Simulation summary

| Crystal | Symmetry | Theory | Result |
|---|---|---|---|
| PdSe2 | Pa-3 | r2SCAN | volume of the conventional unit cell (12 atoms) 242.5 Å³ |
| Zr3GaN | Pm-3m | r2SCAN | volume of the conventional unit cell 87.25 Å³; number of atoms in the cell 5 |
| ZrCrSb | Pnma, orthorhombic | HSE06 | volume of the conventional unit cell 241.4 Å³; number of formula units Z 4 |
| AgCuHgSiS4 | I-4, tetragonal | HSE06 | volume of the conventional unit cell (16 atoms) 334.9 Å³ |
| Y7ZrW4N16 | P-1 | r2SCAN | volume of the conventional unit cell 425.0 Å³; number of formula units Z 1 |
| Bi2(SO4)3 | R-3, rhombohedral | HSE06 | volume of the conventional unit cell (hexagonal axes) 1782 Å³; number of atoms in the cell 102 |
| Fe3Mn | R-3m, rhombohedral | LDA | volume of the conventional unit cell (hexagonal axes) 123.9 Å³; number of atoms in the cell 12 |
| Mn4Co4NiSn | R3m, rhombohedral | PBE | volume of the conventional unit cell (hexagonal axes) 376.5 Å³; number of formula units Z 3 |